Calculated properties

With DFT (PBEsol), we obtain for Co9Cu5 in No. 38 a longest Cu bond length in the first coordination shell of 2.528 Å.